{"formula": "shandite-type Pd3Tl2S2", "xc": "DFT (r2SCAN)", "vibrational entropy (50 K) [J/(mol K)]": 58.1, "vibrational entropy (100 K) [J/(mol K)]": 129.5, "vibrational entropy (200 K) [J/(mol K)]": 227.5, "vibrational entropy (298 K) [J/(mol K)]": 291.2, "vibrational entropy (600 K) [J/(mol K)]": 410.2, "vibrational entropy (1000 K) [J/(mol K)]": 498.4}
{"formula": "NiAu", "sg": "Pm-3m", "xc": "PBEsol+DMFT", "electronic heat capacity coefficient γ [mJ/(mol K²)]": 14.742}
{"formula": "3R-LaCuO2", "xc": "r2SCAN+U, harmonic, at constant volume", "harmonic heat capacity at 298 K by r2SCAN+U [J/(mol K)]": 84.0}
{"formula": "Ti2NbNi2Al5", "sg": "P4/mbm", "xc": "DFT (r2SCAN)", "energy above hull [meV/atom]": 80, "cohesive energy [eV/atom]": 4.80, "states at Fermi level [per eV per atom]": 0.69, "unenhanced Sommerfeld coefficient [mJ/(mol K²)]": 16.2, "density [g/cm³]": 4.98}
{"formula": "NaTl2CuF8", "sg": "P-1", "xc": "DFT (r2SCAN)", "energy above hull [meV/atom]": 69, "cohesive energy [eV/atom]": 3.43, "states at Fermi level [per eV per atom]": 0.17, "unenhanced Sommerfeld coefficient [mJ/(mol K²)]": 4.9, "density [g/cm³]": 6.50, "formation energy with spin-orbit coupling [eV/atom]": -2.059}
{"formula": "Hf3TiZr4O4", "sg": "P3m1", "xc": "PBEsol+DMFT", "electronic heat capacity coefficient γ [mJ/(mol K²)]": 8.32}
{"formula": "LaRuAs2", "sg": "R-3m", "xc": "PBEsol+DMFT", "electronic heat capacity coefficient γ [mJ/(mol K²)]": 7.280}
{"formula": "Ni5PdZn6", "sg": "Cmmm", "xc": "DFT (r2SCAN)", "energy above hull [meV/atom]": 17, "cohesive energy [eV/atom]": 3.31, "states at Fermi level [per eV per atom]": 0.26, "unenhanced Sommerfeld coefficient [mJ/(mol K²)]": 7.3, "density [g/cm³]": 9.14}
{"formula": "IrCu8", "sg": "I4/mmm", "xc": "DFT (r2SCAN)", "energy above hull [meV/atom]": 43, "cohesive energy [eV/atom]": 4.21, "states at Fermi level [per eV per atom]": 0.41, "unenhanced Sommerfeld coefficient [mJ/(mol K²)]": 8.73, "density [g/cm³]": 10.93, "formation energy with spin-orbit coupling [eV/atom]": 0.043}
{"formula": "BaTi2O5", "sg": "Pnma", "xc": "DFT (r2SCAN)", "vibrational entropy (50 K) [J/(mol K)]": 12.0, "vibrational entropy (100 K) [J/(mol K)]": 41.6, "vibrational entropy (200 K) [J/(mol K)]": 106.4, "vibrational entropy (298 K) [J/(mol K)]": 160.8, "vibrational entropy (600 K) [J/(mol K)]": 280.8, "vibrational entropy (1000 K) [J/(mol K)]": 377.6}
{"formula": "Zr3Pd2Zn", "sg": "P4mm", "xc": "DFT (r2SCAN)", "energy above hull [meV/atom]": 56, "cohesive energy [eV/atom]": 4.96, "states at Fermi level [per eV per atom]": 0.60, "unenhanced Sommerfeld coefficient [mJ/(mol K²)]": 8.46, "density [g/cm³]": 8.25}
{"formula": "NaLiNi(PO4)F", "sg": "P21/c", "xc": "r2SCAN+U", "isochoric heat capacity (50 K) [J/(mol K)]": 20.7, "isochoric heat capacity (100 K) [J/(mol K)]": 65.7, "isochoric heat capacity (200 K) [J/(mol K)]": 127.8, "isochoric heat capacity (298 K) [J/(mol K)]": 161.1, "isochoric heat capacity (600 K) [J/(mol K)]": 200.7, "isochoric heat capacity (1000 K) [J/(mol K)]": 215.1}
{"formula": "Ba6As2IBr3", "sg": "C2/m", "xc": "r2SCAN+rVV10", "energy above hull [meV/atom]": 22, "cohesive energy [eV/atom]": 3.96, "states at Fermi level [per eV per atom]": 0.36, "unenhanced Sommerfeld coefficient [mJ/(mol K²)]": 10.2, "density [g/cm³]": 4.92, "formation energy with spin-orbit coupling [eV/atom]": -1.839}
{"formula": "FeCo2CuN", "sg": "P4/mmm", "xc": "DFT (r2SCAN)", "energy above hull [meV/atom]": 108, "cohesive energy [eV/atom]": 4.54, "states at Fermi level [per eV per atom]": 0.58, "unenhanced Sommerfeld coefficient [mJ/(mol K²)]": 6.85, "density [g/cm³]": 7.97}
{"formula": "fluorite-type platinum dialuminide (PtAl2)", "xc": "DFT (r2SCAN)", "vibrational entropy (50 K) [J/(mol K)]": 8.4, "vibrational entropy (100 K) [J/(mol K)]": 26.4, "vibrational entropy (200 K) [J/(mol K)]": 61.2, "vibrational entropy (298 K) [J/(mol K)]": 87.0, "vibrational entropy (600 K) [J/(mol K)]": 136.5, "vibrational entropy (1000 K) [J/(mol K)]": 174.3}
{"formula": "AuSn3P", "sg": "P21/m", "xc": "r2SCAN+rVV10", "energy above hull [meV/atom]": 92, "cohesive energy [eV/atom]": 3.55, "states at Fermi level [per eV per atom]": 0.29, "unenhanced Sommerfeld coefficient [mJ/(mol K²)]": 3.35, "density [g/cm³]": 7.77, "formation energy with spin-orbit coupling [eV/atom]": 0.003}
{"formula": "amorphous Ge0.08As0.28Se0.59S0.05", "xc": "r2SCAN+rVV10", "remark": "a learned potential made the glass", "vibrational entropy at 300 K [k_B per atom]": 4.91, "zero-point energy [meV/atom]": 27.8}
{"formula": "In4N3P", "sg": "Cm", "xc": "DFT (r2SCAN)", "lowest optical phonon at the zone centre (negative if imaginary) [cm⁻¹]": 59.40, "mean linear thermal expansion coefficient at 300 K [10⁻⁶/K]": 4.261, "mean Grüneisen parameter at 300 K": 0.725, "heat capacity at constant pressure at 300 K [J/(mol K)]": 165.60, "entropy at 298.15 K [J/(mol K)]": 204.88}
{"formula": "BaSr2MgSi2O8", "sg": "P-3m1", "xc": "DFT (r2SCAN)", "vibrational entropy (50 K) [J/(mol K)]": 22, "vibrational entropy (100 K) [J/(mol K)]": 81, "vibrational entropy (200 K) [J/(mol K)]": 197, "vibrational entropy (298 K) [J/(mol K)]": 290, "vibrational entropy (600 K) [J/(mol K)]": 493, "vibrational entropy (1000 K) [J/(mol K)]": 659}
{"formula": "NbIrLi", "sg": "P-62m", "xc": "PBEsol+DMFT", "electronic heat capacity coefficient γ [mJ/(mol K²)]": 4.884}
{"formula": "PbAl2O(BO3)2", "sg": "R32", "xc": "r2SCAN, harmonic, at constant volume", "harmonic heat capacity at 298 K by r2SCAN [J/(mol K)]": 187}
{"formula": "Y6FeBi2", "sg": "P-62m", "xc": "PBEsol+DMFT", "electronic heat capacity coefficient γ [mJ/(mol K²)]": 27.081}
{"formula": "Ni2RuIrAl4", "sg": "R-3m", "xc": "DFT (r2SCAN)", "energy above hull [meV/atom]": 58, "cohesive energy [eV/atom]": 5.41, "states at Fermi level [per eV per atom]": 0.48, "unenhanced Sommerfeld coefficient [mJ/(mol K²)]": 9.04, "density [g/cm³]": 8.51, "formation energy with spin-orbit coupling [eV/atom]": -0.764}
{"formula": "Mn2Pt5Cu", "sg": "I4/mmm", "xc": "DFT (r2SCAN)", "energy above hull [meV/atom]": 0.0, "cohesive energy [eV/atom]": 5.35, "states at Fermi level [per eV per atom]": 0.46, "unenhanced Sommerfeld coefficient [mJ/(mol K²)]": 8.72, "density [g/cm³]": 16.38, "formation energy with spin-orbit coupling [eV/atom]": -0.484}
{"formula": "PaNbO5", "sg": "Pnma", "case": "element: O", "xc": "harmonic phonons in HSE06 (as a correction to r2SCAN's)", "ratio of the lowest phonon gap's upper edge to its lower (1 if there is no gap) by HSE06": 1.11, "zero-point energy by HSE06 [meV per atom]": 61.6, "vibrational entropy at 298 K by HSE06 [J/(mol K)]": 150.5, "harmonic heat capacity at 298 K by HSE06 [J/(mol K)]": 138.6, "mean frequency of O's vibrations by HSE06 [cm⁻¹]": 384, "mean force constant of O by HSE06 [N/m]": 184}
{"formula": "Ti5Co4Ag", "sg": "P4/mmm", "case": "+1% uniaxial strain along [110]", "xc": "PBEsol+DMFT", "electronic heat capacity coefficient γ [mJ/(mol K²)]": 49.88}
{"formula": "YCo2SiP", "sg": "I4mm", "xc": "DFT (r2SCAN)", "energy above hull [meV/atom]": 16, "cohesive energy [eV/atom]": 5.25, "states at Fermi level [per eV per atom]": 0.41, "unenhanced Sommerfeld coefficient [mJ/(mol K²)]": 4.80, "density [g/cm³]": 6.25}
{"formula": "CaIn2O2", "sg": "P-3m1", "xc": "PET-MAD, harmonic, at constant volume, on a structure that the potential relaxed and DFT didn't", "harmonic heat capacity at 298 K by a learned potential [J/(mol K)]": 114.0}
{"formula": "D022 VPd3", "sg": "I4/mmm", "xc": "DFT (r2SCAN)", "energy above hull [meV/atom]": 0.0, "cohesive energy [eV/atom]": 4.52, "states at Fermi level [per eV per atom]": 0.72, "unenhanced Sommerfeld coefficient [mJ/(mol K²)]": 6.84, "density [g/cm³]": 10.6}
{"formula": "magnesium oxide (MgO)", "sg": "P6_3mc", "expt.": "MgO (Fm-3m): heat capacity 37.15 J/(mol K) (single crystal, 298 K, macrocrystal)", "xc": "DFT (r2SCAN)", "isochoric heat capacity (50 K) [J/(mol K)]": 2.2, "isochoric heat capacity (100 K) [J/(mol K)]": 9.8, "isochoric heat capacity (200 K) [J/(mol K)]": 26.2, "isochoric heat capacity (298 K) [J/(mol K)]": 36.0, "isochoric heat capacity (600 K) [J/(mol K)]": 45.6, "isochoric heat capacity (1000 K) [J/(mol K)]": 48.2}
{"formula": "vanadium monoxide (VO)", "sg": "P-62m", "xc": "PBEsol+DMFT", "electronic heat capacity coefficient γ [mJ/(mol K²)]": 13.870}
{"formula": "CaScMgIn", "sg": "F-43m", "xc": "DFT (r2SCAN)", "energy above hull [meV/atom]": 73, "cohesive energy [eV/atom]": 2.86, "states at Fermi level [per eV per atom]": 0.52, "unenhanced Sommerfeld coefficient [mJ/(mol K²)]": 4.88, "density [g/cm³]": 3.68}